Q: What does DFT-r2SCAN give for K6Pb2O5 [P-1]?
A: The band gap pressure coefficient is 73.1 meV/GPa, the theoretical slope of Eg versus the natural logarithm of volume is -1.83 eV, the theoretical volume deformation potential of the minimum direct band gap is -1.91 eV and the bulk modulus −V(∂P/∂V) is 25.1 GPa.

Task: estimate the r²SCAN+rVV10 result for monoclinic MoO4Zn [C2/c].
Answer: band gap pressure coefficient -74.5 meV/GPa, theoretical slope of Eg versus the natural logarithm of volume 3.11 eV, theoretical volume deformation potential of the minimum direct band gap 3.70 eV and bulk modulus −V(∂P/∂V) 41.7 GPa

Q: What does DFT-r2SCAN give for monoclinic Cu3GaIn2Se6 [C2]?
A: The band gap pressure coefficient is 51.3 meV/GPa, the theoretical slope of Eg versus the natural logarithm of volume is -3.27 eV, the theoretical volume deformation potential of the minimum direct band gap is -3.27 eV and the bulk modulus −V(∂P/∂V) is 63.8 GPa.

Q: What does r²SCAN+rVV10 give for monoclinic CrPS3Te [C2/m]?
A: The band gap pressure coefficient is -114 meV/GPa, the theoretical slope of Eg versus the natural logarithm of volume is 2.44 eV, the theoretical volume deformation potential of the minimum direct band gap is 1.99 eV, the logarithmic volume derivative of the magnetic moment is 0.13 and the bulk modulus −V(∂P/∂V) is 21.4 GPa.

Q: What does r²SCAN+U+rVV10 give for triclinic F12NiRh2 [P-1]?
A: The band gap pressure coefficient is -8.5 meV/GPa, the theoretical slope of Eg versus the natural logarithm of volume is 0.25 eV, the theoretical volume deformation potential of the minimum direct band gap is 0.38 eV, the logarithmic volume derivative of the magnetic moment is 0.10 and the bulk modulus −V(∂P/∂V) is 29.4 GPa.

Task: estimate the DFT-r2SCAN result for monoclinic AcBrCrO4 [C2/m].
Answer: band gap pressure coefficient -9.4 meV/GPa, theoretical slope of Eg versus the natural logarithm of volume 0.49 eV, theoretical volume deformation potential of the minimum direct band gap 0.69 eV and bulk modulus −V(∂P/∂V) 52.1 GPa

Q: What does r²SCAN+rVV10 give for hexagonal Rb2Te [P6_3/mmc]?
A: The band gap pressure coefficient is 159 meV/GPa, the theoretical slope of Eg versus the natural logarithm of volume is -2.46 eV, the theoretical volume deformation potential of the minimum direct band gap is -2.46 eV and the bulk modulus −V(∂P/∂V) is 15.4 GPa.

Q: What does r²SCAN+U give for tetragonal CoF3 [I4/mcm]?
A: The band gap pressure coefficient is 7.1 meV/GPa, the theoretical slope of Eg versus the natural logarithm of volume is -0.78 eV, the theoretical volume deformation potential of the minimum direct band gap is -0.76 eV, the logarithmic volume derivative of the magnetic moment is 0.14 and the bulk modulus −V(∂P/∂V) is 109 GPa.

Task: estimate the r²SCAN+rVV10 result for tetragonal Ba5OSSb2 [P4/mmm].
Answer: band gap pressure coefficient -45.7 meV/GPa, theoretical slope of Eg versus the natural logarithm of volume 1.79 eV, theoretical volume deformation potential of the minimum direct band gap 1.79 eV and bulk modulus −V(∂P/∂V) 39.2 GPa

Task: estimate the r²SCAN+U result for triclinic Na4NiO6Te [P-1].
Answer: band gap pressure coefficient 38.6 meV/GPa, theoretical slope of Eg versus the natural logarithm of volume -3.26 eV, theoretical volume deformation potential of the minimum direct band gap -3.45 eV, logarithmic volume derivative of the magnetic moment -0.01 and bulk modulus −V(∂P/∂V) 84.5 GPa

Task: estimate the r²SCAN+rVV10 result for KF·4H2O [P21/c].
Answer: band gap pressure coefficient 57.2 meV/GPa, theoretical slope of Eg versus the natural logarithm of volume -1.28 eV, theoretical volume deformation potential of the minimum direct band gap -0.86 eV and bulk modulus −V(∂P/∂V) 22.4 GPa

Q: What does DFT-r2SCAN give for SrSbAsO6 [P312]?
A: The band gap pressure coefficient is 54.7 meV/GPa, the theoretical slope of Eg versus the natural logarithm of volume is -5.59 eV, the theoretical volume deformation potential of the minimum direct band gap is -5.85 eV and the bulk modulus −V(∂P/∂V) is 102 GPa.

Task: estimate the DFT-r2SCAN result for triclinic O9P3Pd [P-1].
Answer: band gap pressure coefficient 4.9 meV/GPa, theoretical slope of Eg versus the natural logarithm of volume -0.13 eV, logarithmic volume derivative of the magnetic moment 0.02 and bulk modulus −V(∂P/∂V) 25.9 GPa

Q: What does r²SCAN+rVV10 give for Sr2AgP [R-3m]?
A: The band gap pressure coefficient is -60.1 meV/GPa, the theoretical slope of Eg versus the natural logarithm of volume is 1.73 eV, the theoretical volume deformation potential of the minimum direct band gap is 1.49 eV and the bulk modulus −V(∂P/∂V) is 28.8 GPa.

Q: What does DFT-r2SCAN give for orthorhombic CuPtRhS4 [Imma]?
A: The band gap pressure coefficient is 1.1 meV/GPa, the theoretical slope of Eg versus the natural logarithm of volume is -0.12 eV and the bulk modulus −V(∂P/∂V) is 116 GPa.

Q: What does DFT-r2SCAN give for orthorhombic AlF5Ge [Immm]?
A: The band gap pressure coefficient is -51.7 meV/GPa, the theoretical slope of Eg versus the natural logarithm of volume is 4.65 eV, the theoretical volume deformation potential of the minimum direct band gap is 2.40 eV and the bulk modulus −V(∂P/∂V) is 89.9 GPa.